Simulation summary

CaCu2SnSe4 (I-42m, tetragonal) by r²SCAN → unit cell volume (Z = 2) 412.3 Å³, volume per atom 25.77 Å³
AgCu2AsS4 (I-42m) by GGA-PBEsol → unit cell volume (16 atoms) 303.2 Å³, volume per atom 18.95 Å³
TiS (P-6m2, hexagonal) by GGA-PBEsol → unit cell volume (Z = 1) 28.68 Å³
SrNi2Ga2 (Fddd, orthorhombic) by GGA-PBEsol → unit cell volume (40 atoms) 726.7 Å³
BaAgCuAs2 (P4/nmm, tetragonal) by GGA-PBEsol → unit cell volume 205.9 Å³, number of formula units Z 2
Na2YBiSe4 (P2/m, monoclinic) by SOGGA11 → unit cell volume 216.8 Å³, number of formula units Z 1, volume per atom 27.10 Å³
HfZrSi2Se8 (I-4, tetragonal) by r²SCAN → unit cell volume (24 atoms) 530.7 Å³
Al4SbSe3 (I4/mmm) by r2SCAN+SOC → unit cell volume 334.9 Å³, number of formula units Z 2
Fe2PtAl (F-43m, cubic) by r²SCAN → unit cell volume (16 atoms) 209.3 Å³
α-Ga2O3 (R-3c) by GGA-PBEsol → unit cell volume (hexagonal axes) 292.1 Å³, number of atoms in the cell 30
1T-ZrS2 by rev-vdW-DF2 → unit cell volume 67.16 Å³, number of atoms in the cell 3
FeNbO4 (C2/m, monoclinic) by GGA-PBE → unit cell volume (Z = 4) 312.0 Å³
PbGe7 (Amm2) by rev-vdW-DF2 → unit cell volume 419.6 Å³, number of atoms in the cell 16
PdPt2As (Cmcm, orthorhombic) by r²SCAN → unit cell volume (Z = 4) 263.7 Å³
CoFe (R-3m, rhombohedral) by EAM (force field) → unit cell volume (hexagonal axes, Z = 6) 136.6 Å³
β-Cr2N (P-31m, trigonal) by r²SCAN → unit cell volume (9 atoms) 85.22 Å³